When the Cs4RhO4 (0 1 0) surface (space group C2/m, no. 12) (6.6 Å film) is calculated with DFT-PBEsol, the VBM depth below vacuum is 1.75 eV. We ran DFT-HSE06 on Sr4Cu2WMoO12 (space group P4/m, no. 83) and found that its magnitude of the largest Cu magnetic moment within atomic spheres is 0.77 Bohr magnetons. We ran r²SCAN and r²SCAN+rVV10 on WMoS4 (space group Cmm2, no. 35) and found that its largest electro-optic tensor element rij is 0.39 pm/V, its (n³r)_max is 19.8 pm/V and its max. EO figure of merit n³r/εr (εr parallel to the field) is 1.47 pm/V. When SrPdP (space group P-6m2, no. 187) is calculated with AM05, the heat of formation is -0.99 eV per atom. We ran mBEEF on AuAl (space group P21/m, no. 11) (+0.5% uniaxial strain along [001]) and found that its D(E) averaged from about 0.2 eV below to about 0.2 eV above EF is 0.226 states/eV per atom. When Y2InB2 (space group Cmmm, no. 65) is calculated with DFT-r2SCAN, the real part of the dielectric function at 633 nm is -4.1 and the imaginary part of the dielectric function at 633 nm is 18. When Ca2BiTaO6 (space group Cmc21, no. 36) is calculated with DFT-r2SCAN, the first moment of the normalized calcium partial phonon density of states is 211 cm^-1, the first moment of the normalized bismuth partial phonon density of states is 112 cm^-1, the first moment of the normalized tantalum partial phonon density of states is 182 cm^-1 and the first moment of the normalized oxygen partial phonon density of states is 405 cm^-1. When Cr7Ge (space group P4/nmm, no. 129) (no spin) is calculated with DFT-r2SCAN, the density is 7.82 g cm⁻³, the energy of cohesion is 3.30 eV per atom and the electronic density of states at the Fermi level N(EF) is 0.715 per eV per atom.